Simulation summary

Crystal; Symmetry; Functional; E_f [eV atom⁻¹]
Mg2SbN; P2/m, no. 10; r2SCAN; -0.64
Ta4W3; R-3m, no. 166; r2SCAN; -0.06